Calculated properties

- Pd₁₃Te₃(100) on top of As₂Se₃(010): r2SCAN+rVV10 (remark: this method failed a lab check: work of separation) work of separation W_sep 1.32 J m-2
- NaF(100) on top of PtP₂(110): r2SCAN+rVV10 work of separation W_sep 0.281 J m-2, closest atomic contact across the interface 2.26 angstrom, interface dipole potential -1.37 eV